Calculated properties

AgMgIn4Se8 (R3m) by r²SCAN+rVV10 => absorption cross section per particle volume (C_abs/V) for a small sphere immersed in water, 400 to 700 nm 5.3 μm²/μm³, absorption cross section per particle volume (C_abs/V) for a small sphere immersed in water, 700 to 1350 nm 5.4 μm²/μm³